DFT results

Magnéli phase Ti5O9 by HSE06 -> cell volume (28 atoms) 296.2 Å³
Ni5SbP6O24 (R3, rhombohedral) by r2SCAN+U -> conventional cell volume (hexagonal axes) 1287 Å³, number of atoms in the cell 108